Sr-åkermanite (MgSr₂Si₂O₇) in P4̄2₁m / r2SCAN+rVV10 / net moment per formula unit: 0.00 μB
orthorhombic ZnBaS₂ in Pnma / r2SCAN+rVV10 / net magnetic moment per formula unit: 0.00 μB
tetragonal rutile SnO₂ / HSE06 hybrid DFT / total spin moment: 0.00 μB/formula unit
rhombohedral CuMnF₆ in R3̄ / r2SCAN meta-GGA (remark: not the ground state) / total spin moment: 4.0 μB/formula unit
monoclinic Li₂GeO₃ in C2/c / DFT (PBEsol) / net moment: 0.00 μB per formula unit
rhombohedral IrGdBa₃O₆ in R3̄c / r2SCAN meta-GGA / magnetic moment per formula unit: 0.00 μB
cubic Ba₄LiB₃N₆ in Im3̄m / r2SCAN meta-GGA / net magnetic moment per formula unit: 0.00 μB
hexagonal Co₃Zr₂Si in P6₃/mmc / r2SCAN meta-GGA / magnetic moment per formula unit: 0.00 μB
monoclinic TlLiNaRbF₆ in P2₁ / r2SCAN meta-GGA / total magnetic moment per formula unit: 0.00 μB
orthorhombic Zn₂Mn₃Ge₅ in Amm2 / r2SCAN meta-GGA / net moment per formula unit: 0.00 μB
monoclinic CdCaB₂O₅ in Pc / r2SCAN meta-GGA / net moment: 0.00 μB/formula unit
monoclinic Hf₅Pb₂O₁₂ in C2 / DFT (PBE) / net magnetic moment: 0.00 μB/formula unit
triclinic Mo₃BeSe₄ in P1 / r2SCAN meta-GGA / magnetic moment: 0.00 μB/formula unit
monoclinic Sc₆BTe₅ in C2/m / r2SCAN meta-GGA / total magnetic moment: 0.00 μB per formula unit
monoclinic InHg₂Sb₅ in Cm / r2SCAN meta-GGA / magnetic moment per formula unit: 0.00 μB
CuCdMnPtO6 in Pmma / r2SCAN+rVV10 / net magnetic moment: 2.0 μB per formula unit